Compound & Symmetry & Method & Result \\
\hline
Pd₃Cu & P6₃/mmc, #194 & PBEsol & conventional cell volume 110.8 Å³; number of atoms in the cell 8 \\
CeGa₂H₂ & P3̄m1, #164 & r²SCAN & unit-cell volume 70.45 Å³; number of formula units Z 1 \\
Ta₂Ni₂₃CuIn₄Te₄ & Amm2, #38 & r²SCAN & cell volume V (68 atoms) 941.1 Å³; volume per atom 13.84 Å³ \\
YNbO₄ & I4₁/amd, #141 & r²SCAN & volume of the unit cell 349.7 Å³; number of atoms in the cell 24; volume per atom 14.57 Å³ \\
MgZn₂S₃ & P3m1, #156 & LDA & volume of the unit cell 120.3 Å³; number of formula units Z 1; volume per atom 20.05 Å³ \\
CaMn₂Sb₂ & P3̄m1, #164 & HSE06 & cell volume V (5 atoms) 135.6 Å³ \\
GeSi3 & P-4m2 & PBEsol & cell volume 82.53 Å³; number of formula units Z 1 \\
NH4OF5 & Fmm2 & rev-vdW-DF2 & unit-cell volume (Z = 4) 538.6 Å³ \\
HfTi₃Sn₂ & P3̄m1, #164 & MS-B86bl & conventional cell volume 229.6 Å³; number of atoms in the cell 12; volume per atom 19.13 Å³ \\
As5N2S8Cl5 & P1 & r2SCAN+D4 & volume of the unit cell 519.2 Å³; number of formula units Z 1; volume per atom 25.96 Å³ \\
Ta₇W & Cmmm, #65 & SevenNet-l3i5 (machine-learned potential) & unit-cell volume 289.4 Å³; number of formula units Z 2 \\
TiW5Sb2 & P-4m2 & SG4 & unit cell volume 131.5 Å³; number of atoms in the cell 8; volume per atom 16.44 Å³ \\
Fe₆RhGe & P4/mmm, #123 & r²SCAN & unit cell volume 100.4 Å³; number of formula units Z 1 \\
RuAl₂ & P3̄m1, #164 & PET-OMat-S (machine-learned potential) & volume of the unit cell 45.20 Å³; number of atoms in the cell 3 \\
La₆Sc₄Ga₃Al₂BO₂₄ & I4̄, #82 & HSE06 & unit-cell volume (Z = 4) 2042 Å³ \\
Cu₂Ag₂Zn & I4/mmm, #139 & r²SCAN & volume of the unit cell 141.8 Å³; number of formula units Z 2; volume per atom 14.18 Å³ \\